DFT results

formula	symmetry	case	method	remark	result
scheelite LuNbO4	I41/a	interstitial Lu	r2SCAN with HSE06 band edges	-	luminescence band width at room temperature for capture of a hole by the defect with charge +2 0.64 eV
ordered Ga0.875Al0.125As	No. 216	O_As, site 16e at 0.38 0.38 0.38	r2SCAN with HSE06 band edges	-	full width at half maximum of the emission band at room temperature for electron capture at charge +1 0.30 eV
Ga4MgO7	No. 15	Mg_Ga, site 8f at 0.12 0.44 0.71	r2SCAN with HSE06 band edges	-	full width at half maximum of the emission band at room temperature for electron capture at charge 0 0.69 eV
ZnInGaO4	R3m	interstitial As	r2SCAN with HSE06 band edges	-	luminescence band width at room temperature for capture of a hole by the defect with charge +1 0.57 eV
LuTlTe2	No. 166	Vac_Te	r2SCAN+rVV10 with HSE06 band edges	further charges may be stable	full width at half maximum of the emission band at room temperature for electron capture at charge +1 0.30 eV
SrSnP2O8	No. 15	Sn_Sr	r2SCAN with HSE06 band edges	further charges may be stable	full width at half maximum of the emission band at room temperature for electron capture at charge +1 0.74 eV
ordered Mg0.125Cd0.875Te	No. 216	Vac_Cd, site 4b at 0.5 0.5 0.5	r2SCAN+rVV10 with HSE06 band edges	further charges may be stable	full width at half maximum of the emission band at room temperature for electron capture at charge -1 0.30 eV
SnMg2SiP4	No. 82	Vac_Si	r2SCAN with HSE06 band edges	-	luminescence band width at room temperature for capture of a hole by the defect with charge -2 0.36 eV
CaTiSiO5	C2/c	F on O's site, site 4e at 0 0.07 0.25	r2SCAN with HSE06 band edges	further charges may be stable; Its formation energy is below zero at every Fermi level, so either the crystal takes up this defect in bulk, or a competing phase that would limit it isn't listed	luminescence band width at room temperature for capture of a hole by the defect with charge 0 0.74 eV
Ca4CN4	No. 62	Li_Ca, site 4c at 0.11 0.25 0.17	r2SCAN with HSE06 band edges	-	full width at half maximum of the emission band at room temperature for electron capture at charge 0 0.47 eV
Sr6CaZr(BO3)6	R-3	Li on Sr's site	r2SCAN with HSE06 band edges	further charges may be stable	full width at half maximum of the emission band at room temperature for electron capture at charge 0 0.84 eV
ZnP4	No. 92	Se_P, site 8b at 0.01 0.9 0.13	r2SCAN with HSE06 band edges	further charges may be stable	luminescence band width at room temperature for capture of a hole by the defect with charge -1 0.35 eV
InAsS4	I-4	As on In's site	r2SCAN+rVV10 with HSE06 band edges	-	full width at half maximum of the emission band at room temperature for electron capture at charge +1 0.46 eV
GaLu5S9	No. 2	Mg_Ga	r2SCAN with HSE06 band edges	-	full width at half maximum of the emission band at room temperature for electron capture at charge 0 0.44 eV
MoSeS	No. 164	F_Se	r2SCAN+rVV10 with HSE06 band edges	-	full width at half maximum of the emission band at room temperature for electron capture at charge +1 0.30 eV
beta-Si3N4	-	Ga_Si	DD-RSH-CAM	further charges may be stable	full width at half maximum of the emission band at room temperature for electron capture at charge 0 0.72 eV
MgCdSe2	R3m	interstitial Se	r2SCAN+rVV10 with HSE06 band edges	-	full width at half maximum of the emission band at room temperature for electron capture at charge +1 0.29 eV
K2GeAs2	No. 72	Vac_Ge	r2SCAN+rVV10 with HSE06 band edges	-	full width at half maximum of the emission band at room temperature for electron capture at charge +1 0.36 eV
rock-salt SrS	Fm-3m	S vacancy	r2SCAN+rVV10 with HSE06 band edges	further charges may be stable	full width at half maximum of the emission band at room temperature for electron capture at charge +2 0.38 eV
Ga2Te3	No. 9	Vac_Te, site 4a at 0.13 0.42 0.36	r2SCAN+rVV10 with HSE06 band edges	-	luminescence band width at room temperature for capture of a hole by the defect with charge -1 0.29 eV
CaGeO3	P-1	V on Ge's site, site 2i at 0.28 0.77 0.5	r2SCAN with HSE06 band edges	-	luminescence band width at room temperature for capture of a hole by the defect with charge 0 0.76 eV
ZnTiB2O6	No. 14	Al_Zn	r2SCAN with HSE06 band edges	further charges may be stable	luminescence band width at room temperature for capture of a hole by the defect with charge 0 0.69 eV
V2O9Se2	No. 14	S_O, site 4e at 0.06 0.54 0.84	r2SCAN+rVV10 with HSE06 band edges	further charges may be stable	full width at half maximum of the emission band at room temperature for electron capture at charge +1 0.53 eV
SrS2	No. 140	P_S	r2SCAN with HSE06 band edges	further charges may be stable	full width at half maximum of the emission band at room temperature for electron capture at charge 0 0.42 eV